Calculated properties

1. La$_{2}$Pd$_{4}$Sn$_{3}$ [Cmce]: r²SCAN formation energy -0.84 eV/atom
2. CoCrWO6 [P42nm], at 600 K: r2SCAN+U lattice thermal conductivity within one 100 nm grain (a) 6.7 W/(m K), lattice thermal conductivity within one 100 nm grain (b) 6.7 W/(m K), lattice thermal conductivity within one 100 nm grain (c) 6.3 W/(m K)